{"formula": "alpha-Fe2O3", "sg": "R-3c", "xc": "MACE-MPA-0 (machine-learned potential)", "cell volume (hexagonal axes, 30 atoms) [Å³]": 327.2, "volume per atom [Å³]": 10.91}